Calculated properties

r²SCAN shifted to the HSE06 gap gives RbTl(BH4)2 in No. 166 an onset of direct absorption at 1 per μm of 5.74 eV, a calculated onset above band gap of 0.16 eV, an onset of direct absorption at 10 per μm of 6.00 eV, a direct absorption at 589 nm of 0.00 per μm and an efficiency of an ideal solar cell 0.5 μm thick by direct absorption of 0.0 %.
r²SCAN+rVV10 predicts that the (100) Sr3Al2Bi4 surface in No. 15 (Al termination above Bi, from the bulk band edges) has a surface ionization energy of 3.90 eV.
RS-DDH gives KAs4O6Br in P6/mmm a calculated widest gap near the Fermi level of 5.319 eV and a calculated gap between filled and empty levels of 5.319 eV.
r²SCAN+rVV10 gives K2MgH4(001)/SrZnF4(001) a work of separation of 0.48 J/m², a shortest distance across of 2.56 Å and an interface dipole of -1.26 eV.